DFT results

- orthorhombic Sc6Co2Sn (Immm): DFT-r2SCAN atomic volume 20 Å³/atom
- tetragonal Cs3ZnH5 (I4/mcm): DFT-r2SCAN E_form -0.3 eV atom⁻¹
- monoclinic lithium scandium pyrophosphate (P21): DFT-r2SCAN peak center of the strongest Raman line 1082 cm-1, percentage share of the strongest Raman line in the spectrum's area 8, absolute Raman scattering efficiency of the strongest line 16 ×10⁻⁹ per cm per sr, Raman efficiency (total) 190 ×10⁻⁹ per cm per sr, average high-frequency dielectric constant ε∞ 2.67
- triclinic CaLuThB3N6 (P-1): DFT-r2SCAN atomic volume 12 Å³/atom